At the r2SCAN+U level, MnNiO$_6$Tl$_2$ [P2$_1$/m, no. 11] shows a net moment of 0.00 μB/formula unit. At the DFT-r2SCAN level, CaHf$_8$N$_{12}$Rb$_2$ [C2/m, no. 12] shows a net moment of 0.00 μB/formula unit. At the r2SCAN+U+rVV10 level, H$_3$La$_3$O$_8$V [P2$_1$/m, no. 11] (remark: the magnetic order is undecided) shows a net moment of 1.00 μB/formula unit. At the r2SCAN+rVV10 level, Nb$_{12}$Te$_{16}$Tl [Cm, no. 8] shows a net moment of 0.00 μB/formula unit.